Simulation summary

r²SCAN+rVV10 gives Ge2SbSe3 [#11] an elastic constant C44 of 13.3 GPa, an elastic constant C55 of 19.4 GPa, an elastic constant C66 of 18.7 GPa, an elastic constant C15 of 0.1 GPa, an elastic constant C25 of 1.8 GPa and an elastic constant C35 of 5.4 GPa.

r2SCAN predicts that BaAl11 [I41/amd] has an elastic constant C11 of 109 GPa, an elastic constant C12 of 55.1 GPa, an elastic constant C13 of 46.5 GPa, an elastic constant C33 of 117 GPa, an elastic constant C44 of 28.0 GPa and an elastic constant C66 of 36.3 GPa.

r2SCAN predicts that MgP2O6 [C2/c] has an elastic constant C44 of 69.0 GPa, an elastic constant C55 of 45.9 GPa, an elastic constant C66 of 50.1 GPa, an elastic constant C15 of 1.5 GPa, an elastic constant C25 of -5.6 GPa and an elastic constant C35 of 1.5 GPa.

r2SCAN gives Ca3GaAl3 [#12] an elastic constant C11 of 82.5 GPa, an elastic constant C12 of 31.1 GPa, an elastic constant C13 of 23.3 GPa, an elastic constant C22 of 59.0 GPa, an elastic constant C23 of 36.2 GPa and an elastic constant C33 of 79.9 GPa.

r2SCAN gives YScW2N6 [C2/c] an elastic constant C44 of 55.0 GPa, an elastic constant C55 of 58.5 GPa, an elastic constant C66 of 81.7 GPa, an elastic constant C15 of 9.8 GPa, an elastic constant C25 of 0.5 GPa and an elastic constant C35 of 6.2 GPa.

r2SCAN predicts that BaTiN2 [P4/nmm] has an elastic constant C11 of 192 GPa, an elastic constant C12 of 139 GPa, an elastic constant C13 of 63.0 GPa, an elastic constant C33 of 133 GPa, an elastic constant C44 of 36.0 GPa and an elastic constant C66 of 128 GPa.

r2SCAN gives LaRuAl4Ge2 [#123] an elastic constant C11 of 178 GPa, an elastic constant C12 of 65.8 GPa, an elastic constant C13 of 61.2 GPa, an elastic constant C33 of 154 GPa, an elastic constant C44 of 56.0 GPa and an elastic constant C66 of 55.1 GPa.

r2SCAN gives BaPdF6 [R-3m] an elastic constant C11 of 90.7 GPa, an elastic constant C12 of 40.7 GPa, an elastic constant C13 of 32.3 GPa, an elastic constant C33 of 124 GPa, an elastic constant C44 of 19.3 GPa and an elastic constant C14 of -2.1 GPa.